Calculated properties

Task: estimate the r2SCAN with HSE06 band edges result for Cd$_\text{Tl}$ in TlCd(NO$_2$)$_3$ (R3, #146) (in equilibrium with the phases into which the crystal would decompose).
Answer: energy of formation for net charge +1 with the electron chemical potential at the VBM -0.28 eV, energy of formation for net charge 0 with the electron chemical potential at the VBM 2.31 eV and energy of formation for net charge -1 with the electron chemical potential at the VBM 5.10 eV